First-principles data

Calculations on GaO (space group P4₁2₁2) (absolute temperature 600 K) with DFT (r2SCAN) yield a 3rd-order/2nd-order force ratio in percent for thermal displacements with classical statistics of 22, a percentage of the inverse lifetime of heat-carrying phonons due to four-phonon collisions of 22 and a percentage of lattice thermal conductivity from wave-like tunnelling of 13. With DFT (r2SCAN), we obtain for PdK₂S₂ (space group Immm) (absolute temperature 300 K) a 3rd-order/2nd-order force ratio in percent for thermal displacements with classical statistics of 21, a percentage of the inverse lifetime of heat-carrying phonons due to four-phonon collisions of 14 and a percentage of lattice thermal conductivity from wave-like tunnelling of 3. With r2SCAN+rVV10, we obtain for Bi₈Te₉ (space group R3̄m) (absolute temperature 300 K) a 3rd-order/2nd-order force ratio in percent for thermal displacements with classical statistics of 21 and a percentage of the inverse lifetime of heat-carrying phonons due to four-phonon collisions of 11. Calculations on Er2S3 (space group Pnma) (at 300 K) with DFT (r2SCAN) yield a 3rd-order/2nd-order force ratio in percent for thermal displacements with classical statistics of 15, a percentage of the inverse lifetime of heat-carrying phonons due to four-phonon collisions of 5 and a percentage of lattice thermal conductivity from wave-like tunnelling of 6. With DFT (r2SCAN), we obtain for CsGa3 (space group I-4m2) (at 600 K) a 3rd-order/2nd-order force ratio in percent for thermal displacements with classical statistics of 29, a percentage of the inverse lifetime of heat-carrying phonons due to four-phonon collisions of 13 and a percentage of lattice thermal conductivity from wave-like tunnelling of 20. Calculations on hexagonal Mn5Si3 (space group P63/mcm) (at 300 K) with DFT (r2SCAN) yield a 3rd-order/2nd-order force ratio in percent for thermal displacements with classical statistics of 14, a percentage of the inverse lifetime of heat-carrying phonons due to four-phonon collisions of 9 and a percentage of lattice thermal conductivity from wave-like tunnelling of 4. With DFT (r2SCAN), we obtain for La₂P₃N₇ (space group C2/c) (absolute temperature 300 K) a 3rd-order/2nd-order force ratio in percent for thermal displacements with classical statistics of 12, a percentage of the inverse lifetime of heat-carrying phonons due to four-phonon collisions of 3 and a percentage of lattice thermal conductivity from wave-like tunnelling of 3. Calculations on NaVF4 (space group P21/c) (at 300 K) with r2SCAN+U yield a 3rd-order/2nd-order force ratio in percent for thermal displacements with classical statistics of 21, a percentage of the inverse lifetime of heat-carrying phonons due to four-phonon collisions of 22 and a percentage of lattice thermal conductivity from wave-like tunnelling of 31. With r2SCAN+rVV10, we obtain for C₈H₄CuN₄NiS₄ (space group P4₂/mmc) (absolute temperature 300 K) a 3rd-order/2nd-order force ratio in percent for thermal displacements with classical statistics of 12 and a percentage of the inverse lifetime of heat-carrying phonons due to four-phonon collisions of 17. Calculations on ZnLaAsO (space group R3̄m) (absolute temperature 600 K) with DFT (r2SCAN) yield a 3rd-order/2nd-order force ratio in percent for thermal displacements with classical statistics of 26, a percentage of the inverse lifetime of heat-carrying phonons due to four-phonon collisions of 12 and a percentage of lattice thermal conductivity from wave-like tunnelling of 6. Calculations on YCrTiO5 (space group Pbam) (at 600 K) with r2SCAN+U yield a 3rd-order/2nd-order force ratio in percent for thermal displacements with classical statistics of 20, a percentage of the inverse lifetime of heat-carrying phonons due to four-phonon collisions of 13 and a percentage of lattice thermal conductivity from wave-like tunnelling of 31. With DFT (r2SCAN), we obtain for chalcopyrite BeSiAs₂ (absolute temperature 300 K) a 3rd-order/2nd-order force ratio in percent for thermal displacements with classical statistics of 15, a percentage of the inverse lifetime of heat-carrying phonons due to four-phonon collisions of 14 and a percentage of lattice thermal conductivity from wave-like tunnelling of 0.00.